Computed values

Calculations on MgZrRuIr (space group F$\bar{4}$3m, no. 216) with DFT-r2SCAN yield an elastic constant (C11) of 284 GPa, an elastic constant (C12) of 125 GPa and an elastic constant (C44) of 81.6 GPa.